Simulation summary

Formula, Symmetry, Method, Remark, Bulk-to-shear modulus ratio, Longitudinal acoustic velocity [km/s], Shear sound velocity [km/s], Debye velocity [km/s], Debye temperature [K], Minimum lattice contribution to the thermal conductivity [W m-1 K-1], experiment
BaAg2GeAs, I4mm, r2SCAN, "metallic, and in good metals electrons carry most of the heat", 1.86, 3.83, 2.14, 2.38, 248, 0.55, -
PdCu4, I4/m, r2SCAN, "metallic, and in good metals electrons carry most of the heat", 3.36, 4.89, 2.26, 2.54, 329, 0.99, -
Sr2Zn(OH)6 (strontium hexahydroxozincate), "P21/c, #14", r2SCAN, -, 1.86, 5.13, 2.87, 3.19, 449, 1.3, -
Se3Tl2Zr, "P21/m, #11", r2SCAN+rVV10, -, 1.91, 2.86, 1.59, 1.77, 174, 0.37, -
Na2CN2, C2/m, r2SCAN, -, 1.98, 5.96, 3.27, 3.65, 465, 1.3, -
Ag4BaCa2Mg, "R-3m, #166", r2SCAN, "metallic, and in good metals electrons carry most of the heat", 3.79, 2.69, 1.19, 1.34, 132, 0.31, -
CaInPd2, "Fm-3m, #225", r2SCAN, "metallic, and in good metals electrons carry most of the heat", 3.73, 3.95, 1.76, 1.98, 221, 0.58, -
Ag2La3Zn, "P4/mmm, #123", r2SCAN, "metallic, and in good metals electrons carry most of the heat", 2.52, 3.38, 1.72, 1.93, 191, 0.42, -
Cr2NiO6Ti, "R3, #146", r2SCAN+U, -, 2.07, 8.40, 4.55, 5.08, 704, 2.1, -
Al2BiS4, "P4/nnc, #126", r2SCAN, -, 1.20, 3.78, 2.37, 2.61, 267, 0.56, -
Cu2InTeS2, Cc, r2SCAN, "metallic, and in good metals electrons carry most of the heat", 3.25, 4.23, 1.98, 2.22, 235, 0.57, -
Cr2MnO6Ti, "R3, #146", r2SCAN+U, -, 2.24, 8.22, 4.34, 4.86, 666, 2.0, -
AlC2HfTa2, "P63/mmc, #194", r2SCAN, "metallic, and in good metals electrons carry most of the heat", 1.40, 5.95, 3.60, 3.98, 495, 1.3, -
C6H6N2O4S, "P21, #4", r2SCAN+rVV10, -, 2.12, 3.80, 2.05, 2.28, 315, 0.94, -
Sn4Sr3Zn2, "C2/m, #12", r2SCAN, "metallic, and in good metals electrons carry most of the heat", 1.45, 3.82, 2.29, 2.53, 244, 0.49, -
CaPtZnSi2, I-4m2, r2SCAN, "metallic, and in good metals electrons carry most of the heat", 2.03, 5.18, 2.83, 3.15, 363, 0.90, -
Mg9In2Ga, P4/mmm, r2SCAN, "metallic, and in good metals electrons carry most of the heat", 1.93, 4.81, 2.66, 2.97, 318, 0.73, -
ScRu4B4, I41/acd, r2SCAN, "metallic, and in good metals electrons carry most of the heat", 2.63, 7.00, 3.52, 3.95, 526, 1.6, -
Pd2Al3, I4/mmm, r2SCAN, "metallic, and in good metals electrons carry most of the heat", 3.24, 5.63, 2.63, 2.96, 362, 1.0, -
Pt3RhSi4Sr2, "P-4m2, #115", r2SCAN, "metallic, and in good metals electrons carry most of the heat", 2.48, 4.60, 2.35, 2.64, 299, 0.75, -
As2CaU, "R-3m, #166", r2SCAN+rVV10, -, 1.56, 4.24, 2.50, 2.77, 278, 0.59, -
TiTe2, P63mc, r2SCAN+rVV10, "metallic, and in good metals electrons carry most of the heat", 1.77, 2.92, 1.66, 1.84, 181, 0.38, -
cubic samarium oxide, -, r2SCAN, -, 2.46, 5.55, 2.85, 3.19, 375, 0.97, Sm2O3 (phase not stated): Debye temperature 426 K
YCuZnAs2, P3m1, r2SCAN, -, 2.43, 4.63, 2.38, 2.67, 295, 0.72, -
O7Rh2Sc2, "Fd-3m, #227", r2SCAN, -, 2.30, 7.81, 4.10, 4.59, 620, 1.8, -
Au3Cu4Rh, "I4/mmm, #139", r2SCAN, "metallic, and in good metals electrons carry most of the heat", 3.70, 4.06, 1.81, 2.04, 252, 0.74, -
Ga2PSb, "I-42d, #122", r2SCAN, -, 1.52, 5.05, 2.99, 3.31, 341, 0.73, -
Bi3InSe6, "R3m, #160", r2SCAN+rVV10, -, 2.19, 2.77, 1.48, 1.65, 161, 0.34, -
NiSc3Zn8, "R3m, #160", r2SCAN, "metallic, and in good metals electrons carry most of the heat", 1.79, 5.08, 2.87, 3.20, 381, 0.97, -
TiIr4Zn2Ga, P4/mmm, r2SCAN, "metallic, and in good metals electrons carry most of the heat", 2.21, 5.09, 2.70, 3.02, 375, 1.0, -
CaGa2Te4, "I-4, #82", r2SCAN+rVV10, -, 2.16, 2.78, 1.49, 1.66, 155, 0.31, -
AgGaO8S2, "C2/m, #12", r2SCAN, -, 1.96, 4.71, 2.60, 2.89, 373, 1.0, -